DFT results

When stannite Cu2GeS4Zn (I-42m, #121) is calculated with HSE06, the frequency of the lowest Γ-point optical mode (negative values denote imaginary frequencies) is 81.97 cm⁻¹. We ran HSE06 on Ge3PbSi2 (P3m1, #156) and found that its frequency of the lowest Γ-point optical mode (negative values denote imaginary frequencies) is 26.79 cm⁻¹. We ran PBEsol on BaCdPd2 (Pmmn, #59) and found that its frequency of the lowest Γ-point optical mode (negative values denote imaginary frequencies) is 47.62 cm⁻¹. We ran PBEsol on Mo2N3Zr (R32, #155) and found that its frequency of the lowest Γ-point optical mode (negative values denote imaginary frequencies) is 149.4 cm⁻¹, its phonon-limited in-plane resistivity ρab at 300 K is 35.16 μΩ cm, its phonon-limited resistivity along the c axis at 300 K is 200.2 μΩ cm, its electron-phonon mass enhancement parameter λ is 0.522 and its electron MFP at 300 K is 3.628 nm. We ran PET-MAD-S 1.6 (machine-learned potential) on BiLuO6Ra2 (Fm-3m, #225) and found that its frequency of the lowest Γ-point optical mode (negative values denote imaginary frequencies) is -79.36 cm⁻¹. When AsAuBa2 (Fm-3m, #225) is calculated with PET-OMat-S (machine-learned potential), the frequency of the lowest Γ-point optical mode (negative values denote imaginary frequencies) is 52.34 cm⁻¹. When CoFeGe2Sc (I-4m2, #119) (-0.75% equibiaxial strain in (001)) is calculated with LDA, the frequency of the lowest Γ-point optical mode (negative values denote imaginary frequencies) is 147.2 cm⁻¹. We ran PET-OMat-S (machine-learned potential) on IrMgSb (F-43m, #216) and found that its frequency of the lowest Γ-point optical mode (negative values denote imaginary frequencies) is 152.3 cm⁻¹. We ran r²SCAN on H2Rb2S (C2/c, #15) (fixed K2H2S cell) and found that its frequency of the lowest Γ-point optical mode (negative values denote imaginary frequencies) is 35.45 cm⁻¹, its mean electronic dielectric constant ε∞ is 3.303 and its directionally averaged long-wavelength refractive index is 1.817. We ran r²SCAN on AsB2P (P-4m2, #115) (at 12 gigapascals) and found that its frequency of the lowest Γ-point optical mode (negative values denote imaginary frequencies) is 259.6 cm⁻¹, its mean electronic dielectric constant ε∞ is 8.989 and its directionally averaged long-wavelength refractive index is 2.998. When anti-ThCr2Si2-type BiGd2O2 (+1% equibiaxial strain in (001)) is calculated with PBEsol, the frequency of the lowest Γ-point optical mode (negative values denote imaginary frequencies) is 55.35 cm⁻¹. We ran HISS on ScPb (Cmcm) and found that its frequency of the lowest Γ-point optical mode (negative values denote imaginary frequencies) is 34.78 cm⁻¹. When AlGeLa (I4_1md, #109) (fixed LaNiGe cell) is calculated with PBEsol, the frequency of the lowest Γ-point optical mode (negative values denote imaginary frequencies) is 90.41 cm⁻¹. We ran r²SCAN on cubic Al3Zr (at 6 gigapascals) and found that its frequency of the lowest Γ-point optical mode (negative values denote imaginary frequencies) is 237.0 cm⁻¹. When Au2LuMgZn2 (P-3m1, #164) is calculated with PET-OMat-S (machine-learned potential), the frequency of the lowest Γ-point optical mode (negative values denote imaginary frequencies) is 51.10 cm⁻¹. When Ba2CN2BrI (Cm) is calculated with r²SCAN, the frequency of the lowest Γ-point optical mode (negative values denote imaginary frequencies) is 48.48 cm⁻¹, the mean electronic dielectric constant ε∞ is 3.276 and the directionally averaged long-wavelength refractive index is 1.810. When AgAl7 (P-1, #2) is calculated with EAM (force field), the frequency of the lowest Γ-point optical mode (negative values denote imaginary frequencies) is 95.38 cm⁻¹. When ZrTa2Al4 (I4/mmm) is calculated with PBEsol, the frequency of the lowest Γ-point optical mode (negative values denote imaginary frequencies) is 105.3 cm⁻¹, the phonon-limited in-plane resistivity ρab at 300 K is 43.98 μΩ cm, the electron-phonon mass enhancement parameter λ is 0.176 and the electron MFP at 300 K is 12.08 nm. When Ta2Pb (I4/mmm) is calculated with r²SCAN, the frequency of the lowest Γ-point optical mode (negative values denote imaginary frequencies) is 120.4 cm⁻¹. We ran SevenNet-l3i5 (machine-learned potential) on Al2Co4InMn (Pmmm, #47) and found that its frequency of the lowest Γ-point optical mode (negative values denote imaginary frequencies) is 68.82 cm⁻¹. When ordered Cs1.5Rb0.5Te (P-4m2, #115) (-1.5% equibiaxial strain in (001)) is calculated with PET-OMat-S (machine-learned potential), the frequency of the lowest Γ-point optical mode (negative values denote imaginary frequencies) is 35.05 cm⁻¹. When Cu2GeMgTe4 (I-42m, #121) is calculated with PBEsol, the frequency of the lowest Γ-point optical mode (negative values denote imaginary frequencies) is 42.29 cm⁻¹. When HP3-S2Si (ε_biax = +1.6% in the (001) plane, all other strains zero) is calculated with PET-OMat-S (machine-learned potential), the frequency of the lowest Γ-point optical mode (negative values denote imaginary frequencies) is 103.6 cm⁻¹. We ran HISS on CdRh2Sn (Fm-3m) and found that its frequency of the lowest Γ-point optical mode (negative values denote imaginary frequencies) is 146.3 cm⁻¹. When Bi2O6Sr (P-31m, #162) (+4.5% equibiaxial strain in (10-10)) is calculated with HSE06, the frequency of the lowest Γ-point optical mode (negative values denote imaginary frequencies) is 69.95 cm⁻¹. When MnS6V2 (C2/m, #12) is calculated with rVV10, the frequency of the lowest Γ-point optical mode (negative values denote imaginary frequencies) is -118.0 cm⁻¹. We ran PBEsol on As4GaPSb4 (R3m, #160) (fixed In4GaPAs4 cell) and found that its frequency of the lowest Γ-point optical mode (negative values denote imaginary frequencies) is -35.02 cm⁻¹. When CHf3Mg (Pm-3m, #221) is calculated with PBEsol, the frequency of the lowest Γ-point optical mode (negative values denote imaginary frequencies) is 128.9 cm⁻¹, the reflectance at 589 nm is 41.39 %, the index of refraction n for 589 nm light is 3.363 and the 193 nm extinction coefficient is 2.139. We ran r²SCAN on HfMg2O6Ti (R3, #146) (+1.5% [0001] uniaxial strain) and found that its frequency of the lowest Γ-point optical mode (negative values denote imaginary frequencies) is 189.6 cm⁻¹, its mean electronic dielectric constant ε∞ is 4.320, its directionally averaged long-wavelength refractive index is 2.078 and its optical anisotropy Δn (ne − no) is -0.039. When GaRu3 (I4/mmm, #139) (fixed Mn3Ga cell) is calculated with r²SCAN, the frequency of the lowest Γ-point optical mode (negative values denote imaginary frequencies) is 97.51 cm⁻¹. We ran r2SCAN+D3(BJ) on SSe3Te2Zr3 (P3m1, #156) and found that its frequency of the lowest Γ-point optical mode (negative values denote imaginary frequencies) is 19.27 cm⁻¹. We ran PBEsol on La2Y2PSbBi2 (P2/m) (+1.2% biaxial strain in the (100) plane) and found that its frequency of the lowest Γ-point optical mode (negative values denote imaginary frequencies) is 52.69 cm⁻¹.